Calculated properties

* SrBi2S4 [Pnma, No. 62]: r2SCAN+rVV10 energy spacing of the two uppermost valence bands 0.00 eV
* Sr2Ge2Se5 [P2_1/c, No. 14]: r2SCAN+rVV10 energy spacing of the two uppermost valence bands 0.00 eV
* Cs2ZnTe2 [Ibam, No. 72]: r2SCAN+rVV10 energy spacing of the two uppermost valence bands 0.01 eV
* Li7NbN4 [P42/nmc]: DFT (r2SCAN) energy spacing of the two uppermost valence bands 0.17 eV
* Nd(SO4)Cl [P21/c]: DFT (r2SCAN) energy spacing of the two uppermost valence bands 0.00 eV
* CaSnTeO6 [P312, No. 149]: DFT (r2SCAN) energy spacing of the two uppermost valence bands 0.12 eV
* C26H28Cl2N4O2RuS2 [C2]: r2SCAN+rVV10 energy spacing of the two uppermost valence bands 0.03 eV
* CoSbS3 [Pnma, No. 62]: DFT (r2SCAN) energy spacing of the two uppermost valence bands 0.17 eV
* SrZnOTe [P2_12_12_1, No. 19]: DFT (r2SCAN) energy spacing of the two uppermost valence bands 0.07 eV
* CuGaBr4 [P-42c]: r2SCAN+rVV10 energy spacing of the two uppermost valence bands 0.00 eV
* SbPO2F6 [P-1, No. 2]: r2SCAN+rVV10 energy spacing of the two uppermost valence bands 0.30 eV
* Rb4K2BiAs [P-6m2, No. 187]: r2SCAN+rVV10 energy spacing of the two uppermost valence bands 0.00 eV
* B2 TlCl: r2SCAN+rVV10 energy spacing of the two uppermost valence bands 1.23 eV
* La2CoInO6 [P2_1/c, No. 14]: r2SCAN+U energy spacing of the two uppermost valence bands 0.00 eV
* KNaCdO2 [C2/m]: DFT (r2SCAN) energy spacing of the two uppermost valence bands 0.02 eV
* Al2Se3 [Pnma]: DFT (r2SCAN) energy spacing of the two uppermost valence bands 0.00 eV
* Cs3KAu2As2 [Pm, No. 6]: r2SCAN+rVV10 energy spacing of the two uppermost valence bands 0.74 eV
* Rb2K2V2O7 [C2/m, No. 12]: DFT (r2SCAN) energy spacing of the two uppermost valence bands 0.07 eV
* La2MgS4 [I-42d, No. 122]: DFT (r2SCAN) energy spacing of the two uppermost valence bands 0.00 eV
* SrMgSbF [P4/nmm]: DFT (r2SCAN) energy spacing of the two uppermost valence bands 0.00 eV
* RbGeH2 [C2, No. 5]: r2SCAN+rVV10 energy spacing of the two uppermost valence bands 0.68 eV
* MgBe2TeO6 [C2/c, No. 15]: DFT (r2SCAN) energy spacing of the two uppermost valence bands 0.17 eV
* Ta2TeO8 [C2/m, No. 12]: DFT (r2SCAN) energy spacing of the two uppermost valence bands 0.03 eV
* PbScInBr6 [P312, No. 149]: r2SCAN+rVV10 energy spacing of the two uppermost valence bands 0.79 eV
* IrGeP [Pmn2_1, No. 31]: DFT (r2SCAN) energy spacing of the two uppermost valence bands 0.00 eV
* AlGeF5 [Immm, No. 71]: DFT (r2SCAN) energy spacing of the two uppermost valence bands 2.03 eV
* Ba3In2(HPO3)6 [R-3, No. 148]: DFT (r2SCAN) energy spacing of the two uppermost valence bands 0.02 eV
* InAl3P4 [P-43m]: DFT (r2SCAN) energy spacing of the two uppermost valence bands 0.00 eV
* KNaMoS4 [P21/m]: r2SCAN+rVV10 energy spacing of the two uppermost valence bands 0.00 eV
* C18H14F4I2N2S2 [P-1, No. 2]: r2SCAN+rVV10 energy spacing of the two uppermost valence bands 0.11 eV
* Tl3Bi2InS6 [C2/m]: r2SCAN+rVV10 energy spacing of the two uppermost valence bands 0.25 eV
* AgBi2S3Cl [P2_1/m, No. 11]: DFT (r2SCAN) energy spacing of the two uppermost valence bands 0.00 eV